DFT results

Within r²SCAN, Rh2WGa (P4/mmm, tetragonal) is found to have a plasma frequency of 5.47 eV, a rms Fermi velocity of 6.88 ×10⁵ m/s, a resistivity times mean free path of 12.7 ×10⁻¹⁶ Ω m², a lowest plasma frequency of 5.45 eV, a highest plasma frequency of 5.50 eV and a resistivity times mean free path along best axis of 12.7 ×10⁻¹⁶ Ω m².
Within r²SCAN, Mg4In4Sn (I4/mmm, tetragonal) is found to have a plasma frequency of 7.30 eV, a rms Fermi velocity of 11.2 ×10⁵ m/s, a resistivity times mean free path of 11.0 ×10⁻¹⁶ Ω m², a lowest plasma frequency of 7.01 eV, a highest plasma frequency of 7.43 eV and a resistivity times mean free path along best axis of 10.8 ×10⁻¹⁶ Ω m².
Ba4MgIr3O12 (R-3m) was studied in r²SCAN, where its plasma frequency equals 0.76 eV, its rms Fermi velocity equals 0.66 ×10⁵ m/s, its resistivity times mean free path equals 62.3 ×10⁻¹⁶ Ω m², its lowest plasma frequency equals 0.68 eV, its highest plasma frequency equals 0.79 eV and its resistivity times mean free path along best axis equals 58.1 ×10⁻¹⁶ Ω m².
Within r²SCAN, Ca7Pt4Sn13 (P4/m, tetragonal) is found to have a plasma frequency of 2.58 eV, a rms Fermi velocity of 3.84 ×10⁵ m/s, a resistivity times mean free path of 30.8 ×10⁻¹⁶ Ω m², a lowest plasma frequency of 1.97 eV, a highest plasma frequency of 3.49 eV and a resistivity times mean free path along best axis of 17.8 ×10⁻¹⁶ Ω m².
CaCoNiAs2 (I-4m2, tetragonal) was studied in r²SCAN, where its plasma frequency equals 3.94 eV, its rms Fermi velocity equals 5.16 ×10⁵ m/s, its resistivity times mean free path equals 17.8 ×10⁻¹⁶ Ω m², its lowest plasma frequency equals 3.85 eV, its highest plasma frequency equals 4.13 eV and its resistivity times mean free path along best axis equals 16.2 ×10⁻¹⁶ Ω m².
BaAg2InGe (Imm2, orthorhombic) was studied in r²SCAN, where its plasma frequency equals 4.00 eV, its rms Fermi velocity equals 5.77 ×10⁵ m/s, its resistivity times mean free path equals 21.4 ×10⁻¹⁶ Ω m², its lowest plasma frequency equals 3.28 eV, its highest plasma frequency equals 4.54 eV and its resistivity times mean free path along best axis equals 19.6 ×10⁻¹⁶ Ω m².
Within r²SCAN, Cr3SiB4 (Pmmm, orthorhombic) is found to have a plasma frequency of 2.53 eV, a rms Fermi velocity of 2.59 ×10⁵ m/s, a resistivity times mean free path of 21.1 ×10⁻¹⁶ Ω m², a lowest plasma frequency of 1.90 eV, a highest plasma frequency of 3.15 eV and a resistivity times mean free path along best axis of 14.1 ×10⁻¹⁶ Ω m².
Ca2Pt2Si (Fdd2, orthorhombic) was studied in r²SCAN, where its plasma frequency equals 2.79 eV, its rms Fermi velocity equals 4.27 ×10⁵ m/s, its resistivity times mean free path equals 30.2 ×10⁻¹⁶ Ω m², its lowest plasma frequency equals 1.54 eV, its highest plasma frequency equals 3.86 eV and its resistivity times mean free path along best axis equals 18.0 ×10⁻¹⁶ Ω m².